Crystal  Space group  System  Method  Remark  Result  measured
Na₃Tl₂NbSe₆ (sodium thallium niobium selenide)  C2/m  -  r²SCAN+rVV10  -  computed E_gap with SO coupling 0.00 eV  -
GaAsO₄  C222₁  n-type conduction  HSE06+SOC  -  Seebeck coefficient α for a doping density of 1e+18/cm³ at 300 K -393 μV K⁻¹; Seebeck coefficient α for a doping density of 1e+19/cm³ at 300 K -203 μV K⁻¹; Seebeck coefficient α for a doping density of 1e+20/cm³ at 300 K -64 μV K⁻¹  -
HfRhCu  Cmcm  -  DFT (r2SCAN)  -  (ρλ)_max (worst transport axis) 15.1 ×10⁻¹⁶ Ω m²  -
chalcopyrite AlAgS₂  -  rhodium replacing aluminum (Rh_Al), 1 in 8  r²SCAN+D3(BJ)-ATM  -  net μ_spin per cell 2 Bohr magnetons; largest atomic spin magnetic moment 1.145 Bohr magnetons  -
TeO₃  Cmcm  carriers: electrons  hybrid DFT (HSE06)  -  minimum direct CB1–CB2 splitting near the CBM (HSE06, up to 5 eV) 2.16 eV  -
HgAg₂GeSe₂S₂  Fmm2  -  r²SCAN+SOC  The undoped crystal's own electrons and holes change the coefficient by 10 μV/K or more up to 10¹⁸ per cm³ at 300 K, up to 10¹⁹ at 600 K and up to 10²⁰ at 900 K, and the second set's often at heavier doping and lower temperature too. Those values, of which some even have their sign reversed, hang on the gap, and on giving electrons and holes the same relaxation time. r2SCAN usually makes a gap too narrow. HSE06 gives these bands a gap of 0.82 eV  intrinsic electron or hole concentration at 300 K 5.8e+16 cm⁻³; intrinsic electron or hole concentration at 600 K 1.9e+18 cm⁻³; intrinsic electron or hole concentration at 900 K 8e+18 cm⁻³  -
BaFeF6  R-3m  -  r²SCAN+U  -  magnetisation μ0M 0.42 T; spin polarization P at the Fermi energy 100 %  -
AuCu3-type In₃Y  -  -  DFT (r2SCAN)  -  average QTAIM atomic volume of Y 17.3 Å^3; average QTAIM atomic volume of In 27.0 Å^3  -
Sr₂Pd₄AgSn₃ intermetallic  P4̄m2  -  DFT (r2SCAN)  metallic, and in good metals electrons carry most of the heat  speed of sound (longitudinal) 3.58 km/s; S-wave velocity VS 1.32 km/s; average elastic wave velocity vm 1.50 km/s; T_Debye 158 K; theoretical minimum κL 0.43 W/(m K)  -
cubic ZnS(111)A covered by delafossite PtCoO₂(0001)  -  -  r²SCAN+rVV10 with HSE06 band edges  this method failed a lab check: a barrier's change between two metals on one substrate  n-type SBH 0.562 eV; p-type SBH 2.84 eV  -
Na3TlAs2  Ibam  -  r²SCAN+rVV10  -  convex hull distance ΔE_hull 55 meV per atom; cohesive energy per atom 2.36 eV atom⁻¹; mass per unit volume 4.15 g/cc; formation energy per atom including spin-orbit coupling -0.387 eV atom⁻¹  -
Ra2HgSn  Fm-3m  -  DFT (r2SCAN)  -  ΔE(VB1–VB2) 0.51 eV  -
Nb3B2  P4/mbm  (100) surface  DFT (PBEsol)  -  surface energy σ 3.50 J m-2  -
Zr₃C₂O  C2/m  -  DFT (r2SCAN)  -  46 component of the elastic stiffness tensor in Voigt notation 14.0 GPa  -
K₈Na₃Tl₁₃ intermetallic  R3̄m  (011̄2) facet, top layer a half layer of Na, then K  DFT (r2SCAN)  -  work function 2.28 eV  -
Sc₂Rh₅Sb (scandium rhodium antimonide)  Pbam  -  DFT (r2SCAN)  -  electric field gradient (EFG) Vzz at scandium nuclei -0.97 ×10²¹ V/m²; asymmetry parameter η of the Sc EFG tensor 0.31; modulus of the scandium nuclear quadrupole coupling e²Qq/h 5.14 MHz; max. NQR freq. (Sc) 1.09 MHz; electric field gradient (EFG) Vzz at antimony nuclei -6.43 ×10²¹ V/m²; asymmetry parameter η of the Sb EFG tensor 0.85  -
Ba₃Zn₄Sn₄ intermetallic  Immm  -  DFT (r2SCAN)  -  E_f -0.55 eV atom⁻¹  -
ZnAl2GeN4  I-42m  Mg on Al's site  r²SCAN with HSE06 band edges  further charges may be stable  number of unpaired electrons in the 0 charge state 1; number of unpaired electrons in the -1 charge state 0.00  -
LiSr2CuO4  P4/mmm  -  optB86b-vdW  -  E_f -2.17 eV atom⁻¹  -
Ca2CoWO6  P21/c  (001) surface, ending in half a plane of Ca2O2 over 2 O, from the bulk band edges  hybrid DFT (HSE06)  -  surface electron affinity χ 0.78 eV  -
Cu₂Mo(NH₃)₄(CN)₈  Fdd2  -  r²SCAN+rVV10  -  convex hull distance ΔE_hull 269 meV per atom; cohesive energy per atom 4.59 eV atom⁻¹; mass per unit volume 2.02 g/cc  -
Ag2Zr(BO3)2  C2/m  -  DFT (r2SCAN)  -  hole effective mass along the b axis 1.2 m_e; hole eff. mass (4° from bc-plane normal) 2.9 m_e; hole mass 4° off the c-axis 5.6 m_e  -
langasite-type SnGa₅La₃O₁₄  -  magnesium replacing gallium (Mg_Ga), site 3f at 0.76 0 0.5  r²SCAN with HSE06 band edges  By its imaginary polar vibration the perfect crystal would distort at 0 K, and these numbers are for the undistorted form  E_ZPL (electron capture, initial charge 0) 4.06 eV; dFC (electron capture, initial charge state 0) 1.10 eV; average phonon energy ⟨ħω⟩ for electron trapping at a defect of charge 0 51 meV; Huang–Rhys factor S (lower bound, electron capture, q = 0) 21.4; classical barrier for nonradiative electron capture in the 0 charge state 2.00 eV; emission peak energy for radiative electron capture in charge state 0 2.97 eV  -
γ-MnS  P63mc  -  DFT (r2SCAN)  -  shear modulus G 17.6 GPa; Young's modulus 48.1 GPa; Poisson ratio 0.37; mass per unit volume 3.38 g/cc; bulk modulus B 59.8 GPa; elastic anisotropy index Aᵁ 0.14  density = 3.248 g/cm³ (wurtzite); MnS (Fm-3m): bulk modulus = 81 GPa (298 K, isothermal)
CoSe₂ (cobalt selenide)  C2/m  -  DFT (r2SCAN)  -  logarithmic volume derivative of the magnetic moment 6.07; bulk modulus B 95.3 GPa  -
CuY₆Se₃S₂  C2/m  -  DFT (r2SCAN)  -  intraband plasma frequency 2.43 eV; Fermi-surface rms average of vF 3.82 ×10⁵ m/s; product of resistivity and mean free path 34.7 ×10⁻¹⁶ Ω m²; minimum plasma energy ħω_p 2.35 eV; max. plasma freq. 2.50 eV; ρ0λ along the best axis 32.6 ×10⁻¹⁶ Ω m²  -
Sn₃Ge₂Si  P3m1  -1.5% biaxial strain in the (0001) plane  hybrid DFT (HSE06)  -  computed electronic band gap 0.00 eV  -
Sr4RhTaO8  Cmmm  -  DFT (r2SCAN)  -  volume per atom 14.1 Å3/atom  -
Fe₂OsAl intermetallic  P4₂/mmc  -  DFT (r2SCAN)  -  bulk elastic modulus 208 GPa  -
SrCaZnN2  I4mm  electrons  HSE06+SOC  -  (PF/τ)_max (300 K) 20 ×10¹⁰ W/(m K² s); (PF/τ)_max (600 K) 53 ×10¹⁰ W/(m K² s); (PF/τ)_max (900 K) 84 ×10¹⁰ W/(m K² s)  -
BiSc₂MoO₈ (bismuth scandium molybdenum oxide)  Cmmm  -  DFT (r2SCAN)  -  shortest Mo–O distance 1.92 angstrom; shortest Sc–O distance 2.07 angstrom; shortest Bi–O distance 2.12 angstrom  -
YScMg₆ intermetallic  P4/mmm  -  DFT (r2SCAN)  -  volume per atom 23.6 Å3/atom  -